First-principles data

[r²SCAN] ZrVP (Pnma): zz component of the Zr electric-field-gradient tensor in its principal axis system = -1.77 ×10²¹ V/m², asymmetry parameter of the electric field gradient at Zr = 0.92, absolute value of the nuclear quadrupole coupling constant of zirconium = 7.52 MHz, highest ν_NQR(Zr) = 2.02 MHz, zz component of the V electric-field-gradient tensor in its principal axis system = -2.70 ×10²¹ V/m², asymmetry parameter of the electric field gradient at V = 0.03